First-principles data

Compound & Symmetry & System & Method & Remark & Computed band gap [eV] \\
\hline
TlBeScS$_3$ & Cmcm & - & r2SCAN meta-GGA & - & 2.06 \\
potassium hexafluorobromate & R-3m & (11-20) facet, 11.5 Å slab & r2SCAN meta-GGA & - & 4.05 \\
Zr$_6$Ti$_{12}$O & R-3m & (11-20) facet, 9.0 Å slab & GAM & - & 0.00 \\
cubic double perovskite Ba$_2$ZnUO$_6$ & - & - & HSEsol & - & 3.70 \\
Rb$_2$MgHf$_2$O$_6$ & R-3 & - & HSE06 hybrid DFT & - & 5.67 \\
TiFe$_3$Ni$_{12}$ & P4/mmm & - & r2SCAN meta-GGA & - & 0.00 \\
GeSe0.75S1.25 & Fdd2 & random alloy & HSE06 hybrid DFT & - & 2.95 \\
Na2PmYS4 & P2/m & - & HSE06 hybrid DFT & 4f levels left out & 3.15 \\